DFT results

YO2H (No. 87) by r²SCAN -> total magnetic moment per formula unit 0.00 μB
Cu2LaKAs2 (No. 164) by r²SCAN -> total magnetic moment per formula unit 0.00 μB